formula  space group  system  method  remark  result
Zn₃CuSr₂  Fmmm, no. 69  -  DFT-r2SCAN  -  CIELAB lightness 85; CIELAB a* -1; CIELAB yellow-blue coordinate b* 0.00; C* value in CIELAB color space 1
B-tantalum pentoxide  C2/c, no. 15  zinc dopant on a tantalum site  r²SCAN with HSE06 band edges  further charges may be stable  zero-phonon line for electron capture in charge state +1 3.14 eV; classical barrier for nonradiative electron capture in the +1 charge state 0.01 eV
ZnAgF₃  R-3, no. 148  -  DFT-r2SCAN  -  valence-band hole effective mass within the ab plane 7.4 m0; c-axis hole effective mass 3.4 m0
yttrium scandate (YScO₃)  Pnma, no. 62  yttrium diffusion via vacancies, ion charge: 3, path: the easiest that leads in all three directions  r²SCAN on a learned potential's paths  -  activation energy for migration in all three dimensions 3.48 eV
Ir₂TaMg  I4/mmm, no. 139  -  DFT-PBEsol  -  mean density of states in a window of roughly ±0.2 eV centred on E_F 0.245 states/eV per atom; mean magnitude of the group velocity on the Fermi surface 7.475 10⁵ m/s; G_H 117.7 GPa; Young's modulus E in the Hill approximation 303.6 GPa; elastic stiffness constant C11 355.1 GPa; elastic stiffness constant C12 175.9 GPa
Ir₂ZrSiGe  I4mm, no. 107  uniaxially strained by -4.5% along [001]  SOGGA11  -  average volume per atom 16.1 Å^3/atom
Sr2Ag4AlPbGe2  C2  -  DFT-HSE06  -  calculated bandgap energy 0.00 eV
24R-SiC  R3m  -  DFT-r2SCAN  signs depend on the cell's orientation  electronic contribution to the electro-optic coefficient r33 -0.99 pm/V; electronic contribution to the electro-optic coefficient r13 0.53 pm/V; electronic contribution to the electro-optic coefficient r51 0.52 pm/V; electronic contribution to the electro-optic coefficient r22 0.18 pm/V
amorphous As26Te40Se34  -  -  r²SCAN+rVV10  a learned potential made the glass  electronic dielectric constant 12.5; static relative permittivity 23.3
V₂ZrHfSe₈  P2/m, no. 10  P = 2 GPa  rev-vdW-DF2  -  average volume per atom 21.3 Å^3/atom
MgBa  Pm-3m, no. 221  -  DFT-r2SCAN  metallic, and in good metals electrons carry most of the heat  K/μ 1.51; longitudinal acoustic velocity 3.13 km/s; shear-wave speed c_s 1.86 km/s; average speed of sound 2.06 km/s; Debye temp. 176 K; κ_ph,min 0.31 W m⁻¹ K⁻¹
Cd₂AgMg  Pmmn, no. 59  -  DFT-r2SCAN  -  worst-axis ρ_0λ 12.6 ×10⁻¹⁶ Ω m²